DFT results

- Sr2ZnN2(110)/Na3AgO2(011) heterojunction, lattice match 2: r²SCAN+rVV10 with HSE06 band edges valence-band offset (Sr2ZnN2 minus Na3AgO2) 0.591 eV, conduction-band offset (Sr2ZnN2 minus Na3AgO2) -0.0830 eV
- SrPuO5 (strontium plutonium oxide) (space group C2/c, no. 15): r²SCAN shifted to the HSE06 gap refractive index along a* (λ = 589 nm) 2.18, refractive index n along [010] at λ = 589 nm 2.28, refractive index along the c axis at 589 nm 2.46
- Pt5AlGe (platinum aluminum germanide) (space group P4/mmm, no. 123): PBEsol lowest zone-centre optic mode frequency (negative when imaginary) 71.27 cm⁻¹
- RbGaPaCl6 (rubidium gallium protactinium chloride) (space group P-31c, no. 163): r²SCAN+rVV10 magnetization M 0.11 μB per atom
- Sc3AlB8 (scandium aluminum boride) (space group P6/mmm, no. 191): RPA@r²SCAN ΔEf -0.69 eV/atom
- CaAgSb (calcium silver antimonide) (space group Pnma, no. 62): r2SCAN lattice vibrational free energy at 50 K 20 meV per atom, lattice vibrational free energy at 100 K 13 meV per atom, lattice vibrational free energy at 200 K -15 meV per atom, lattice vibrational free energy at 298 K -54 meV per atom, lattice vibrational free energy at 600 K -219 meV per atom, lattice vibrational free energy at 1000 K -498 meV per atom
- LaHf2F11 (lanthanum hafnium fluoride) (space group Ibam, no. 72): r2SCAN bulk modulus of elasticity 83.8 GPa
- intermetallic Ta2Pd3(1 1 0) slab (space group I4/mmm, no. 139), 4.0 Å thin film: PBEsol WF 4.36 eV